DFT results

crystal & method & electronic permittivity & refractive index & birefringence & reflectance below the gap & electronic polarisability [Å³ per formula unit] \\
\hline
matlockite-type BaHCl & DFT-HSE06 & 3.34 & 1.83 & 0.014 & 0.085 & 7.32 \\